Calculated properties

| Crystal | Space group | Functional | Result |
|---|---|---|---|
| ordered Sc₀.₂₅Al₀.₇₅N | P3m1, trigonal | PET-MAD-S 1.6 (machine-learned potential) | volume of the unit cell 91.01 Å³; number of atoms in the cell 8 |
| SnGe3Si2N8 | Pm | PBE | volume of the unit cell 176.8 Å³; number of formula units Z 1 |